Computed values

rock-salt caesium chloride (CsCl) by DFT-PBEsol -> directionally averaged linear coefficient of thermal expansion (CTE) at 300 K 35.04 ×10⁻⁶ K⁻¹, mode-averaged Grüneisen parameter at T = 300 K 1.575, constant-pressure heat capacity (Cp) at 300 K 51.64 J/(mol K), S(298.15 K) 104.46 J/(mol K) [measured: CsCl (CsCl structure, Pm-3m): Grüneisen parameter 1.98 (low-temperature limit (T to 0 K)); CsCl (Pm-3m): linear thermal expansion coefficient 50 10⁻⁶/K (298 K); CsCl (cubic, Pm-3m): heat capacity 52.46 J/(mol K), standard entropy 101.2 J/(mol K) (298 K)]
Cd2SeS in P-4m2 by PET-OMAD-S (machine-learned potential) -> directionally averaged linear coefficient of thermal expansion (CTE) at 300 K 4.306 ×10⁻⁶ K⁻¹, mode-averaged Grüneisen parameter at T = 300 K 0.479, constant-pressure heat capacity (Cp) at 300 K 94.80 J/(mol K), S(298.15 K) 160.52 J/(mol K)
CoRu3Al4 in Im-3m by DFT-PBEsol -> directionally averaged linear coefficient of thermal expansion (CTE) at 300 K 8.123 ×10⁻⁶ K⁻¹, mode-averaged Grüneisen parameter at T = 300 K 1.772, constant-pressure heat capacity (Cp) at 300 K 182.16 J/(mol K), S(298.15 K) 195.52 J/(mol K)
ZnCd3Te4 in P-43m by DFT-PBEsol -> directionally averaged linear coefficient of thermal expansion (CTE) at 300 K 5.836 ×10⁻⁶ K⁻¹, mode-averaged Grüneisen parameter at T = 300 K 0.624, constant-pressure heat capacity (Cp) at 300 K 194.80 J/(mol K), S(298.15 K) 366.24 J/(mol K)
TaV in Pm-3m by PET-OMAD-S (machine-learned potential) -> directionally averaged linear coefficient of thermal expansion (CTE) at 300 K 8.537 ×10⁻⁶ K⁻¹, mode-averaged Grüneisen parameter at T = 300 K 1.683, constant-pressure heat capacity (Cp) at 300 K 48.30 J/(mol K), S(298.15 K) 73.58 J/(mol K)
burnt lime (CaO) by PET-OMAD-S (machine-learned potential) -> directionally averaged linear coefficient of thermal expansion (CTE) at 300 K 11.97 ×10⁻⁶ K⁻¹, mode-averaged Grüneisen parameter at T = 300 K 1.519, constant-pressure heat capacity (Cp) at 300 K 43.10 J/(mol K), S(298.15 K) 41.26 J/(mol K) [measured: linear thermal expansion coefficient 13.5 10⁻⁶/K (273 to 973 K), Grüneisen parameter 1.31, heat capacity 42 J/(mol K) (single crystal, 298 K), standard entropy 9.5 cal/(mol K) (298 K, heat capacity measurements)]
magnesium monoxide (MgO) by PET-OMAD-S (machine-learned potential) -> directionally averaged linear coefficient of thermal expansion (CTE) at 300 K 10.89 ×10⁻⁶ K⁻¹, mode-averaged Grüneisen parameter at T = 300 K 1.597, constant-pressure heat capacity (Cp) at 300 K 37.90 J/(mol K), S(298.15 K) 27.76 J/(mol K) [measured: linear thermal expansion coefficient 13.5 10⁻⁶/K (mean value), Grüneisen parameter 1.54 (NaCl structure, from thermal data), heat capacity 37.15 J/(mol K) (single crystal, 298 K, macrocrystal), standard entropy 26.94 J/(mol K) (periclase, 298 K)]
K2HCl in P4/mmm by PET-OMAD-S (machine-learned potential) -> directionally averaged linear coefficient of thermal expansion (CTE) at 300 K 18.56 ×10⁻⁶ K⁻¹, mode-averaged Grüneisen parameter at T = 300 K 0.680, constant-pressure heat capacity (Cp) at 300 K 91.04 J/(mol K), S(298.15 K) 144.00 J/(mol K)
antifluorite dilithium sulfide (Li2S) by PET-OMAD-S (machine-learned potential) -> directionally averaged linear coefficient of thermal expansion (CTE) at 300 K 25.38 ×10⁻⁶ K⁻¹, mode-averaged Grüneisen parameter at T = 300 K 1.297, constant-pressure heat capacity (Cp) at 300 K 64.50 J/(mol K), S(298.15 K) 59.94 J/(mol K) [measured: standard entropy 63 J/(mol K) (cubic)]
indium monophosphide (InP), pressurized to 2 GPa by PET-OMAD-S (machine-learned potential) -> directionally averaged linear coefficient of thermal expansion (CTE) at 300 K 3.046 ×10⁻⁶ K⁻¹, mode-averaged Grüneisen parameter at T = 300 K 0.448, constant-pressure heat capacity (Cp) at 300 K 44.92 J/(mol K), S(298.15 K) 63.84 J/(mol K) [measured: InP (F-43m) at ambient pressure: linear thermal expansion coefficient 4.5 10⁻⁶/K (300 K), Grüneisen parameter 0.6 (high-temperature value, thermal expansion), standard entropy 59.8 J/(mol K) (298 K); InP (zincblende, F-43m) at ambient pressure: heat capacity 47 J/(mol K)]
ScAlRh2 in P4/mmm by DFT-PBEsol -> directionally averaged linear coefficient of thermal expansion (CTE) at 300 K 8.905 ×10⁻⁶ K⁻¹, mode-averaged Grüneisen parameter at T = 300 K 1.844, constant-pressure heat capacity (Cp) at 300 K 93.00 J/(mol K), S(298.15 K) 110.32 J/(mol K)
NaCl-type thallium monoiodide (TlI) by PET-OMAD-S (machine-learned potential) -> directionally averaged linear coefficient of thermal expansion (CTE) at 300 K 39.00 ×10⁻⁶ K⁻¹, mode-averaged Grüneisen parameter at T = 300 K 1.938, constant-pressure heat capacity (Cp) at 300 K 53.04 J/(mol K), S(298.15 K) 129.24 J/(mol K) [measured: TlI (Cmcm): linear thermal expansion coefficient 45 10⁻⁶/K (300 K), heat capacity 52.51 J/(mol K) (298 K); TlI (orthorhombic, Cmcm): Grüneisen parameter 3.27 (macroscopic), standard entropy 128 J/(mol K) (298 K)]
B2 AgCd by DFT-PBEsol -> directionally averaged linear coefficient of thermal expansion (CTE) at 300 K 21.84 ×10⁻⁶ K⁻¹, mode-averaged Grüneisen parameter at T = 300 K 2.858, constant-pressure heat capacity (Cp) at 300 K 51.94 J/(mol K), S(298.15 K) 94.08 J/(mol K) [measured: linear thermal expansion coefficient 20 10⁻⁶/K (293 K), standard entropy 98.3 J/(mol K) (298 K)]
Ta3NbRu4Sb4 in P-43m by DFT-PBEsol -> directionally averaged linear coefficient of thermal expansion (CTE) at 300 K 5.706 ×10⁻⁶ K⁻¹, mode-averaged Grüneisen parameter at T = 300 K 1.621, constant-pressure heat capacity (Cp) at 300 K 283.3 J/(mol K), S(298.15 K) 380.4 J/(mol K), optical birefringence (extraordinary minus ordinary) 0.000
LiAgIn2Te4 in I-4 by PET-OMAD-S (machine-learned potential) -> directionally averaged linear coefficient of thermal expansion (CTE) at 300 K 12.38 ×10⁻⁶ K⁻¹, mode-averaged Grüneisen parameter at T = 300 K 1.008, constant-pressure heat capacity (Cp) at 300 K 192.96 J/(mol K), S(298.15 K) 349.12 J/(mol K)
CsCl-type LuCd in Pm-3m by DFT-PBEsol -> directionally averaged linear coefficient of thermal expansion (CTE) at 300 K 12.48 ×10⁻⁶ K⁻¹, mode-averaged Grüneisen parameter at T = 300 K 1.478, constant-pressure heat capacity (Cp) at 300 K 51.00 J/(mol K), S(298.15 K) 97.46 J/(mol K)